{"formula": "yttrium oxyfluoride (YOF)", "sg": "Pnma", "case": "(101) surface plane, F termination above F, from the bulk band edges", "xc": "HSE06", "E_vac − E_CBM [eV]": 0.68}